Within r2SCAN+U, DyFeO3 (Pnma) (at 300 K) is found to have a lattice thermal conductivity (a) of 5.5 W/(m K), a lattice thermal conductivity (b) of 5.3 W/(m K) and a lattice thermal conductivity (c) of 5.9 W/(m K).
Within r2SCAN, Y3O4Br (Cmcm) (at 600 K) is found to have a lattice thermal conductivity (a) of 3.9 W/(m K), a lattice thermal conductivity (b) of 2.2 W/(m K) and a lattice thermal conductivity (c) of 3.3 W/(m K).
Within r2SCAN+rVV10, Mg3Ga2Se6 (R3) (at 300 K) is found to have a lattice thermal conductivity of 4.2 W/(m K), an isotopically pure lattice thermal conductivity of 4.3 W/(m K), a lattice thermal conductivity in 100 nm grains of 2.3 W/(m K), a lattice thermal diffusivity of 2.9 mm²/s, an isochoric heat capacity of 1.47 MJ/(m³ K) and a heat capacity weighted anharmonic linewidth percent of frequency of 1.3.
Within r2SCAN, olivine-type Mg2SiS4 (at 300 K) is found to have a lattice thermal conductivity (a) of 3.2 W/(m K), a lattice thermal conductivity (b) of 4.3 W/(m K) and a lattice thermal conductivity (c) of 6.5 W/(m K).
Within r2SCAN+U, PdVF6 (P-1) (at 600 K) is found to have a lattice thermal conductivity of 2.6 W/(m K), an isotopically pure lattice thermal conductivity of 2.6 W/(m K), a lattice thermal conductivity in 100 nm grains of 2.2 W/(m K), a lattice thermal diffusivity of 0.84 mm²/s, an isochoric heat capacity of 3.05 MJ/(m³ K) and a heat capacity weighted anharmonic linewidth percent of frequency of 7.5.
Within r2SCAN, Al2Si2O7 (C2/c) (at 600 K) is found to have a lattice thermal conductivity (a) of 9.4 W/(m K), a lattice thermal conductivity (b) of 8.9 W/(m K) and a lattice thermal conductivity (c) of 10 W/(m K).
Within r2SCAN, La2Be2O5 (C2/c) (at 300 K) is found to have a lattice thermal conductivity of 2.7 W/(m K), an isotopically pure lattice thermal conductivity of 2.7 W/(m K), a lattice thermal conductivity in 100 nm grains of 2.5 W/(m K), a lattice thermal diffusivity of 1.1 mm²/s, an isochoric heat capacity of 2.59 MJ/(m³ K) and a heat capacity weighted anharmonic linewidth percent of frequency of 3.5. In the lab, it shows a thermal conductivity of 0.047 W/(cm K), or 4.7 W/(m K) (monoclinic, single crystal).
Within r2SCAN, Ba3Hf2TiO9 (P-3m1) (at 600 K) is found to have a lattice thermal conductivity (a) of 3.1 W/(m K), a lattice thermal conductivity (b) of 3.1 W/(m K) and a lattice thermal conductivity (c) of 3.2 W/(m K).
SrMg(SO4)2 (R-3) (at 600 K) was studied in r2SCAN, where its lattice thermal conductivity (a) equals 1.4 W/(m K), its lattice thermal conductivity (b) equals 1.4 W/(m K) and its lattice thermal conductivity (c) equals 1.0 W/(m K).
BeCN2 (I-42d) (at 600 K) was studied in r2SCAN, where its lattice thermal conductivity (a) equals 8.0 W/(m K), its lattice thermal conductivity (b) equals 8.0 W/(m K) and its lattice thermal conductivity (c) equals 13 W/(m K).
ZnGeF6 (R-3) (at 300 K) was studied in r2SCAN, where its lattice thermal conductivity equals 5.7 W/(m K), its isotopically pure lattice thermal conductivity equals 5.7 W/(m K), its lattice thermal conductivity in 100 nm grains equals 4.3 W/(m K), its lattice thermal diffusivity equals 2.0 mm²/s, its isochoric heat capacity equals 2.84 MJ/(m³ K) and its heat capacity weighted anharmonic linewidth percent of frequency equals 2.9.
SrAgSeF (P4/nmm) (at 300 K) was studied in r2SCAN, where its lattice thermal conductivity (a) equals 1.5 W/(m K), its lattice thermal conductivity (b) equals 1.5 W/(m K) and its lattice thermal conductivity (c) equals 0.55 W/(m K).
Within r2SCAN+U, MnSO4 (Cmcm) (at 300 K) is found to have a lattice thermal conductivity of 3.9 W/(m K), an isotopically pure lattice thermal conductivity of 3.9 W/(m K), a lattice thermal conductivity in 100 nm grains of 3.2 W/(m K), a lattice thermal diffusivity of 1.7 mm²/s, an isochoric heat capacity of 2.26 MJ/(m³ K) and a heat capacity weighted anharmonic linewidth percent of frequency of 2.8.
Within r2SCAN+rVV10, BaSnOTe (Pnma) (at 300 K) is found to have a lattice thermal conductivity (a) of 0.75 W/(m K), a lattice thermal conductivity (b) of 1.3 W/(m K) and a lattice thermal conductivity (c) of 1.0 W/(m K).
Within r2SCAN, half-Heusler TiRhBi (at 600 K) is found to have a lattice thermal conductivity of 5.5 W/(m K), an isotopically pure lattice thermal conductivity of 5.6 W/(m K), a lattice thermal conductivity in 100 nm grains of 3.6 W/(m K), a lattice thermal diffusivity of 2.7 mm²/s, an isochoric heat capacity of 2.03 MJ/(m³ K) and a heat capacity weighted anharmonic linewidth percent of frequency of 1.5.
Within r2SCAN, La6MoO12 (R-3) (at 300 K) is found to have a lattice thermal conductivity of 3.1 W/(m K), an isotopically pure lattice thermal conductivity of 3.1 W/(m K), a lattice thermal conductivity in 100 nm grains of 2.2 W/(m K), a lattice thermal diffusivity of 1.4 mm²/s, an isochoric heat capacity of 2.16 MJ/(m³ K) and a heat capacity weighted anharmonic linewidth percent of frequency of 3.3.
Within r2SCAN+rVV10, BaP15 (P-1) (at 600 K) (remark: metallic, and in good metals electrons carry most of the heat; the lattice part leaves out scattering by electrons, so may be too high) is found to have a lattice thermal conductivity of 1.6 W/(m K), an isotopically pure lattice thermal conductivity of 1.6 W/(m K), a lattice thermal conductivity in 100 nm grains of 1.3 W/(m K), a lattice thermal diffusivity of 0.89 mm²/s, an isochoric heat capacity of 1.79 MJ/(m³ K) and a heat capacity weighted anharmonic linewidth percent of frequency of 3.6.
Within r2SCAN+U, YMnTeO6 (C2/c) (at 300 K) is found to have a lattice thermal conductivity of 8.0 W/(m K), an isotopically pure lattice thermal conductivity of 8.0 W/(m K), a lattice thermal conductivity in 100 nm grains of 5.4 W/(m K), a lattice thermal diffusivity of 3.2 mm²/s, an isochoric heat capacity of 2.48 MJ/(m³ K) and a heat capacity weighted anharmonic linewidth percent of frequency of 1.4.
Cu2BS3 (Cc) (at 300 K) was studied in r2SCAN (remark: metallic, and in good metals electrons carry most of the heat; the lattice part leaves out scattering by electrons, so may be too high), where its lattice thermal conductivity (a) equals 10 W/(m K), its lattice thermal conductivity (b) equals 9.1 W/(m K) and its lattice thermal conductivity (c) equals 9.8 W/(m K).
Within r2SCAN, KPr(SeO4)2 (P21/c) (at 300 K) is found to have a lattice thermal conductivity of 1.1 W/(m K), an isotopically pure lattice thermal conductivity of 1.1 W/(m K), a lattice thermal conductivity in 100 nm grains of 0.95 W/(m K), a lattice thermal diffusivity of 0.52 mm²/s, an isochoric heat capacity of 2.07 MJ/(m³ K) and a heat capacity weighted anharmonic linewidth percent of frequency of 3.4.
beta-SbO2 (C2/c) (at 600 K) was studied in r2SCAN, where its lattice thermal conductivity (a) equals 5.2 W/(m K), its lattice thermal conductivity (b) equals 4.3 W/(m K) and its lattice thermal conductivity (c) equals 5.6 W/(m K).
BaYAgTe3 (Cmcm) (at 300 K) was studied in r2SCAN+rVV10, where its lattice thermal conductivity (a) equals 2.0 W/(m K), its lattice thermal conductivity (b) equals 0.98 W/(m K) and its lattice thermal conductivity (c) equals 1.3 W/(m K).
Within r2SCAN, Sr2Mn2O4Se (Pnma) (at 600 K) is found to have a lattice thermal conductivity (a) of 2.2 W/(m K), a lattice thermal conductivity (b) of 1.8 W/(m K) and a lattice thermal conductivity (c) of 1.3 W/(m K).
Mg14CoVO16 (Pmmm) (at 600 K) was studied in r2SCAN+U, where its lattice thermal conductivity (a) equals 16 W/(m K), its lattice thermal conductivity (b) equals 15 W/(m K) and its lattice thermal conductivity (c) equals 15 W/(m K).